Cs2KMoCl6 (Fm-3m) by HSE → volume of the conventional unit cell 1298 Å³, number of formula units Z 4
KLa2PaO6 (P-3m1) by r²SCAN → unit cell volume 161.0 Å³, number of atoms in the cell 10
Ac2O3 (P-3m1) by r²SCAN → unit cell volume 91.75 Å³, number of formula units Z 1, volume per atom 18.35 Å³
MoWCo3 (Cc) by EAM (force field) → cell volume 256.4 Å³, number of formula units Z 4
MgZn3O4 (Amm2) by GGA-PBE → unit cell volume 206.4 Å³, number of formula units Z 2
AgIn3P2Se2 (P-4m2) by MACE-MPA-0 (machine-learned potential) → unit cell volume (Z = 1) 222.6 Å³
δ-WN (P-6m2) by r²SCAN → unit cell volume (Z = 1) 20.36 Å³, volume per atom 10.18 Å³
AgCuHgSnSe4 (I-4) by r2SCAN+rVV10 → unit cell volume (Z = 2) 414.7 Å³
PtAg (R-3m) by GGA-PBEsol → unit cell volume (hexagonal axes, 12 atoms) 187.5 Å³, volume per atom 15.62 Å³
Ta13C12Sb2 (P-3m1) by r²SCAN → cell volume (Z = 1) 343.4 Å³
CoIr3 (Pm-3m) by r²SCAN → cell volume V (Z = 1) 53.45 Å³
CaB2CrO6 (R-3) by PET-OMat-S (machine-learned potential) → cell volume V (hexagonal axes) 315.8 Å³, number of atoms in the cell 30, volume per atom 10.53 Å³
Na2HgSiSe4 (I-42m) by r²SCAN → unit cell volume 450.9 Å³, number of formula units Z 2
CoUO4 (Imma) by r2SCAN+U → cell volume 296.2 Å³, number of atoms in the cell 24
Zr3TaN4 (Pm-3m) by r²SCAN → volume of the conventional unit cell (Z = 1) 93.28 Å³
Hf2InC MAX phase (P63/mmc) by GGA-PBE → cell volume (Z = 2) 142.4 Å³
Cu2ZnSiO4 (C2/m) by PET-MAD-S 1.6 (machine-learned potential) → unit-cell volume 165.4 Å³, number of atoms in the cell 16
Ba2LaPO6 (Fm-3m) by SevenNet-0 (machine-learned potential) → conventional cell volume 574.3 Å³, number of atoms in the cell 40, volume per atom 14.36 Å³
Ra2TeS (R-3m) by r2SCAN+rVV10 → unit cell volume (hexagonal axes) 491.2 Å³, number of formula units Z 3, volume per atom 40.93 Å³
periclase (MgO) by r²SCAN → volume of the unit cell 73.82 Å³, number of formula units Z 4
Ba2SbBr (R-3m) by PET-OMAD-S (machine-learned potential) → unit cell volume (hexagonal axes) 489.1 Å³, number of formula units Z 3
NbCu5 (Cmmm) by r²SCAN → unit-cell volume (12 atoms) 152.3 Å³
Au3NiIn2 (P3m1) by GGA-PBEsol → volume of the conventional unit cell (6 atoms) 107.6 Å³
Li2AgP (Cmcm) by r²SCAN → volume of the unit cell 265.3 Å³, number of atoms in the cell 16
Li8SO3 (Pm-3m) by DFT-LDA → unit cell volume (Z = 1) 113.3 Å³
PdFeCoNi (Pmmm) by EAM (force field) → unit cell volume (Z = 1) 49.25 Å³
Zr2Ti2C3N (R-3m) by rev-vdW-DF2 → unit cell volume (hexagonal axes) 272.8 Å³, number of atoms in the cell 24
MoWB (Cmcm) by TM → unit-cell volume (12 atoms) 146.1 Å³, volume per atom 12.17 Å³
Li5Fe2V5O12 (C2) by PBE+U → unit cell volume 457.4 Å³, number of formula units Z 2
Hg3Se2Te (C222) by Stillinger-Weber (force field) → cell volume 718.1 Å³, number of formula units Z 4
KPb2PCl2 (P-6m2) by GGA-PBE → volume of the unit cell (Z = 1) 179.3 Å³, volume per atom 29.88 Å³
InB4PSb4 (I-4) by PET-OMAD-S (machine-learned potential) → unit cell volume (Z = 2) 372.9 Å³, volume per atom 18.64 Å³